alpha-mercury(II) iodide (P42/nmc), ultrathin sheet, 1L nanosheet by PBE+D3(BJ) => cleavage energy 0.24 J/m²
ZrTiN2Cl2 (Pmm2), sheet, 2 layers by MACE-MPA-0+D3(BJ) (machine-learned potential) => cleavage energy 0.30 J/m²
TaVS5 (Pmm2), ultrathin sheet, 2L by r2SCAN+D3(BJ) => cleavage energy 0.26 J/m²
In3GaSe3S (Pm), ultrathin sheet, 2L by r2SCAN+D3(BJ) => cleavage energy 0.27 J/m²
β-gallium monosulfide (P63/mmc), ultrathin sheet, 3L by PBE+D3(BJ) => cleavage energy 0.29 J/m²
2H-tin(IV) sulfide, ultrathin sheet, 1L nanosheet by DFT (LDA) => cleavage energy 0.17 J/m²
CuSnO2 (P4mm), ultrathin sheet, 1L nanosheet by PBE+D3(BJ) (remark: doubtful) => cleavage energy 0.39 J/m²
2H-vanadium(IV) sulfide, ultrathin sheet, 2L by PBE+D3(BJ) => cleavage energy 0.58 J/m²
MoSeS (molybdenum sulfoselenide) (C2/m), ultrathin sheet, 1L nanosheet by PBE+D3(BJ) => cleavage energy 0.53 J/m²
1T-tantalum(IV) sulfide, ultrathin sheet, 4L by rev-vdW-DF2 => cleavage energy 0.44 J/m²
InGaSeTe (R3m), sheet, 1 layer by DFT (LDA) => cleavage energy 0.17 J/m²
6H-lead diiodide (P3m1), ultrathin sheet, 3L by PET-OMat-S+D3(BJ) (machine-learned potential) => cleavage energy 0.20 J/m²
sudovikovite (platinum(IV) selenide), ultrathin sheet, 1L nanosheet by rev-vdW-DF2 => cleavage energy 0.39 J/m²
MoSTe (P63mc), ultrathin sheet, 2L by PBE+D3(BJ) => cleavage energy 0.80 J/m²
Mo4Se7S (R3m), sheet, 2 layers by r2SCAN+D3(BJ) => cleavage energy 0.45 J/m²
TlGaSeTe (R3m), ultrathin sheet, 2L by MACE-MPA-0+D3(BJ) (machine-learned potential) => cleavage energy 0.39 J/m²
ZrSSe (P3m1), ultrathin sheet, 3L by r2SCAN+D3(BJ) => cleavage energy 0.36 J/m²
brucite MgH2O2 (P-3m1), sheet, 2 layers by PBE+D3 => cleavage energy 0.89 J/m²
Ti2S3Se (Cm), sheet, 2 layers by PBE+D3(BJ) => cleavage energy 0.53 J/m²
alpha-TiNBr (Pmmn), sheet, 1 layer by MACE-MPA-0+D3(BJ) (machine-learned potential) => cleavage energy 0.26 J/m²
monoclinic indium(II) selenide, ultrathin sheet, 1L nanosheet by rev-vdW-DF2 => cleavage energy 0.37 J/m²
beta-GaSe (P63/mmc), sheet, 4 layers by PET-OMAD-S+D3(BJ) (machine-learned potential) => cleavage energy 0.49 J/m²
VOBr (vanadium(III) oxide bromide) (Pmmn), ultrathin sheet, 1L nanosheet by PBE+D3(BJ) => cleavage energy 0.29 J/m²
C (R-3m), sheet, 3 layers by r2SCAN+rVV10 => cleavage energy 0.39 J/m²